First-principles data

| Crystal | Space group | Case | Method | Mean electron effective mass [m_e] |
|---|---|---|---|---|
| tetragonal KLiTe | No. 129 | at 1 GPa | rev-vdW-DF2 | 0.24 |
| tetragonal CdZnS$_2$ | No. 115 | - | PBEsol | 0.14 |